First-principles data

[r2SCAN with HSE06 band edges] MoTeO6 (R-3), Te vacancy (remark: further charges may be stable): E(2+/0) - E_VBM = 0.47 eV, E_CBM - E(2+/0) = 2.41 eV, E(0/2−) - E_VBM = 1.36 eV, E_CBM - E(0/2−) = 1.51 eV, E(2−/6−) - E_VBM = 1.92 eV, E_CBM - E(2−/6−) = 0.96 eV
[r2SCAN] Hf2Si2N2O5 glass, native N interstitial, arithmetic mean over sites (remark: the same calculation in HSE06 failed its lab check in oxides; a learned potential made the glass): E(+/0) - E_VBM = 1.22 eV, E(0/−) - E_VBM = 1.54 eV, E(−/2−) - E_VBM = 1.94 eV, E(2−/3−) - E_VBM = 1.30 eV, E(+/−) - E_VBM = 1.38 eV, E(0/2−) - E_VBM = 1.74 eV
[PBE0] alpha-quartz SiO2 (P3221), defect pair of an interstitial Cu atom and a Mg atom occupying a Si lattice site (remark: Mg_Si–Cu_i(+1) can rearrange into a lower defect; Mg_Si–Cu_i(0) can rearrange into a lower defect; Mg_Si–Cu_i can rearrange into a lower defect): E(+/0) - E_VBM = 1.56 eV
[r2SCAN+rVV10 with HSE06 band edges] Bi3GaS6 (Cmc21), interstitial Bi: E(3+/+) - E_VBM = 1.46 eV, E_CBM - E(3+/+) = 0.68 eV
[DD-RSH-CAM] wurtzite AlN (P63mc), interstitial Fe: E(3+/2+) - E_VBM = 0.57 eV, E_CBM - E(3+/2+) = 5.90 eV, E(+/0) - E_VBM = 5.55 eV, E_CBM - E(+/0) = 0.92 eV
[PBE0] beta-Si3N4, defect pair of a Ge atom occupying a Si lattice site and a Ge atom occupying a Si lattice site: E(0/2−) - E_VBM = 5.05 eV
[r2SCAN+rVV10 with HSE06 band edges] Ag2CdSnS4 (I-42m), interstitial H: E(+/−) - E_VBM = 1.17 eV, E_CBM - E(+/−) = 0.14 eV
[r2SCAN with HSE06 band edges] LiTiF5 (C2/c), Ta atom occupying a Ti lattice site (remark: further charges may be stable): E(+/0) - E_VBM = 4.59 eV, E_CBM - E(+/0) = 1.79 eV
[HSE06] Li4WO5 (P-1), missing W atom: E(2+/+) - E_VBM = 0.75 eV, E_CBM - E(2+/+) = 4.31 eV, E(+/0) - E_VBM = 1.85 eV, E_CBM - E(+/0) = 3.21 eV, E(0/−) - E_VBM = 2.39 eV, E_CBM - E(0/−) = 2.67 eV
[HSE06] post-perovskite MgGeO3 (Cmcm), Li on Mg's site (remark: further charges may be stable): E(+/0) - E_VBM = 0.07 eV, E_CBM - E(+/0) = 4.66 eV, E(0/−) - E_VBM = 0.84 eV, E_CBM - E(0/−) = 3.89 eV
[HSE06] BaZrO3 (I4/mcm), missing Ba atom: E(2+/+) - E_VBM = 0.45 eV, E_CBM - E(2+/+) = 4.24 eV
[r2SCAN+rVV10 with HSE06 band edges] CuGa2AsTe2 (I-4m2), Te-on-As antisite: E(+/0) - E_VBM = 0.93 eV, E_CBM - E(+/0) = 0.01 eV